DFT results

With GGA-PBE, we obtain for CsAuCl2 (R-3m) a calculated VBM–CBM gap of 3.16 eV.
With r²SCAN, we obtain for Sr2YbTl2H2 (I4/mmm) a calculated VBM–CBM gap of 0.00 eV.
Calculations on trigonal W2Tl3NaO8 (P-3m1, no. 164) with HSE06 yield a calculated VBM–CBM gap of 4.46 eV.
When Li3Bi (Fm-3m) is measured, the band gap is 0.7 eV (thermal gap). Calculations on cubic Li3Bi (Fm-3m) with GW (G₀W₀@PBE) yield a calculated VBM–CBM gap of 0.90 eV.